Computed values

With r²SCAN, we obtain for Al in place of Si at the interface of ZrSi2(010) on Si(001) (1.69×10¹⁴ per cm²) (remark: the contact is strongly strained; an idealized interface; this method failed its lab check) an energy relative to the main interface site (in place of Si, in the interior of Si) of 1.24 eV, an energy relative to the main interface site (in place of Si, in the seventh atomic layer of Si) of 1.15 eV, an energy relative to the main interface site (in place of Si, in the third atomic layer of Si) of 0.69 eV, an energy relative to the main interface site (in place of Si, in the first atomic layer of Si) of 0.43 eV, an energy relative to the main interface site (in place of Si, in the second atomic layer of ZrSi2) of 0.00 eV and an energy relative to the main interface site (in place of Si, in the third atomic layer of ZrSi2) of 0.28 eV.